DFT results

Task: estimate the DFT (r2SCAN) result for C2CrLa (Amm2, orthorhombic).
Answer: elastic stiffness constant C11 178 GPa, elastic stiffness constant C12 71.4 GPa, elastic stiffness constant C13 104 GPa, elastic stiffness constant C22 280 GPa, elastic stiffness constant C23 64.3 GPa and elastic stiffness constant C33 202 GPa

Q: What does DFT (r2SCAN) give for GeRu2Y2 (C2/c, monoclinic)?
A: The elastic stiffness constant C44 is 38.0 GPa, the elastic stiffness constant C55 is 45.0 GPa, the elastic stiffness constant C66 is 51.1 GPa, the elastic stiffness constant C15 is -28.8 GPa, the elastic stiffness constant C25 is 8.7 GPa and the elastic stiffness constant C35 is -5.4 GPa.

Task: estimate the r2SCAN+rVV10 result for C10H16O4 (P-1, triclinic).
Answer: elastic stiffness constant C24 2.9 GPa, elastic stiffness constant C25 -0.5 GPa, elastic stiffness constant C26 0.3 GPa, elastic stiffness constant C34 3.2 GPa, elastic stiffness constant C35 -1.4 GPa and elastic stiffness constant C36 -0.8 GPa

Q: What does DFT (r2SCAN) give for IrNbTi2 (Ama2, orthorhombic)?
A: The elastic stiffness constant C44 is 93.8 GPa, the elastic stiffness constant C55 is 56.7 GPa and the elastic stiffness constant C66 is 57.0 GPa.

Task: estimate the DFT (r2SCAN) result for AuPdZr2 (Pmc21, orthorhombic).
Answer: elastic stiffness constant C44 14.9 GPa, elastic stiffness constant C55 63.2 GPa and elastic stiffness constant C66 71.9 GPa

Task: estimate the DFT (r2SCAN) result for NdGaO3 (Pnma).
Answer: elastic stiffness constant C11 251 GPa, elastic stiffness constant C12 127 GPa, elastic stiffness constant C13 134 GPa, elastic stiffness constant C22 297 GPa, elastic stiffness constant C23 150 GPa and elastic stiffness constant C33 327 GPa

Task: estimate the DFT (r2SCAN) result for Ba3O2(PO4) (Cm).
Answer: elastic stiffness constant C11 55.4 GPa, elastic stiffness constant C12 30.2 GPa, elastic stiffness constant C13 43.6 GPa, elastic stiffness constant C22 84.3 GPa, elastic stiffness constant C23 45.9 GPa and elastic stiffness constant C33 76.3 GPa

Q: What does DFT (r2SCAN) give for Au3BiIn (P21/m, monoclinic) (remark: elastically unstable)?
A: The elastic stiffness constant C46 is -12.3 GPa.

Task: estimate the DFT (r2SCAN) result for MoN2Sc (R-3m, rhombohedral).
Answer: elastic stiffness constant C11 460 GPa, elastic stiffness constant C12 124 GPa, elastic stiffness constant C13 168 GPa, elastic stiffness constant C33 461 GPa, elastic stiffness constant C44 209 GPa and elastic stiffness constant C14 59.3 GPa

Q: What does DFT (r2SCAN) give for LaOPZn (P4/nmm, tetragonal)?
A: The elastic stiffness constant C11 is 180 GPa, the elastic stiffness constant C12 is 40.6 GPa, the elastic stiffness constant C13 is 46.8 GPa, the elastic stiffness constant C33 is 109 GPa, the elastic stiffness constant C44 is 35.1 GPa and the elastic stiffness constant C66 is 49.8 GPa.

Q: What does r2SCAN+rVV10 give for Sr3AlAs3 (Cmce)?
A: The elastic stiffness constant C11 is 88.4 GPa, the elastic stiffness constant C12 is 29.8 GPa, the elastic stiffness constant C13 is 22.3 GPa, the elastic stiffness constant C22 is 78.4 GPa, the elastic stiffness constant C23 is 33.3 GPa and the elastic stiffness constant C33 is 95.9 GPa.

Q: What does DFT (r2SCAN) give for Cu6Se8SnW (F-43m, cubic)?
A: The elastic stiffness constant C11 is 73.3 GPa, the elastic stiffness constant C12 is 43.1 GPa and the elastic stiffness constant C44 is 28.5 GPa.

Task: estimate the r2SCAN+U result for FeK2Li3O4 (P21/c, monoclinic).
Answer: elastic stiffness constant C11 131 GPa, elastic stiffness constant C12 30.0 GPa, elastic stiffness constant C13 38.3 GPa, elastic stiffness constant C22 99.9 GPa, elastic stiffness constant C23 40.7 GPa and elastic stiffness constant C33 121 GPa

Task: estimate the DFT (r2SCAN) result for CuPdSbSe3 (P212121, orthorhombic).
Answer: elastic stiffness constant C44 14.9 GPa, elastic stiffness constant C55 24.3 GPa and elastic stiffness constant C66 24.5 GPa

Task: estimate the r2SCAN+rVV10 result for Y2SbTe (R-3m).
Answer: elastic stiffness constant C11 116 GPa, elastic stiffness constant C12 33.8 GPa, elastic stiffness constant C13 49.2 GPa, elastic stiffness constant C33 95.5 GPa, elastic stiffness constant C44 56.7 GPa and elastic stiffness constant C14 22.8 GPa

Task: estimate the r2SCAN+rVV10 result for C18H18N2 (P-1, triclinic).
Answer: elastic stiffness constant C44 6.2 GPa, elastic stiffness constant C55 8.7 GPa, elastic stiffness constant C66 11.5 GPa, elastic stiffness constant C14 -0.3 GPa, elastic stiffness constant C15 -2.8 GPa and elastic stiffness constant C16 2.4 GPa

Task: estimate the r2SCAN+rVV10 result for La5YTe6 (C2/m).
Answer: elastic stiffness constant C11 94.0 GPa, elastic stiffness constant C12 35.2 GPa, elastic stiffness constant C13 56.0 GPa, elastic stiffness constant C22 94.9 GPa, elastic stiffness constant C23 55.8 GPa and elastic stiffness constant C33 73.2 GPa

Q: What does r2SCAN+rVV10 give for Ge4Se9 (Pca21)?
A: The elastic stiffness constant C11 is 54.6 GPa, the elastic stiffness constant C12 is 9.1 GPa, the elastic stiffness constant C13 is 2.9 GPa, the elastic stiffness constant C22 is 47.8 GPa, the elastic stiffness constant C23 is 4.8 GPa and the elastic stiffness constant C33 is 15.6 GPa.

Task: estimate the DFT (r2SCAN) result for HfNiRuGa (F-43m).
Answer: elastic stiffness constant C11 205 GPa, elastic stiffness constant C12 180 GPa and elastic stiffness constant C44 85.6 GPa

Q: What does DFT (r2SCAN) give for CoCr2Ni (Pmmm, orthorhombic)?
A: The elastic stiffness constant C11 is 241 GPa, the elastic stiffness constant C12 is 122 GPa, the elastic stiffness constant C13 is 106 GPa, the elastic stiffness constant C22 is 194 GPa, the elastic stiffness constant C23 is 70.2 GPa and the elastic stiffness constant C33 is 150 GPa.

Q: What does DFT (r2SCAN) give for BCa2Ge2Ir2 (C2/m, monoclinic)?
A: The elastic stiffness constant C46 is -6.1 GPa.

Task: estimate the DFT (r2SCAN) result for triplite lithium copper fluorosulfate.
Answer: elastic stiffness constant C44 18.5 GPa, elastic stiffness constant C55 25.2 GPa, elastic stiffness constant C66 32.2 GPa, elastic stiffness constant C15 -17.6 GPa, elastic stiffness constant C25 -5.2 GPa and elastic stiffness constant C35 1.1 GPa

Q: What does r2SCAN+U give for Mn2O4Sc (Imma, orthorhombic)?
A: The elastic stiffness constant C11 is 256 GPa, the elastic stiffness constant C12 is 88.6 GPa, the elastic stiffness constant C13 is 113 GPa, the elastic stiffness constant C22 is 271 GPa, the elastic stiffness constant C23 is 116 GPa and the elastic stiffness constant C33 is 178 GPa.

Q: What does DFT (r2SCAN) give for Fe3P (triiron phosphide) (I-4, tetragonal)?
A: The elastic stiffness constant C16 is 5.5 GPa.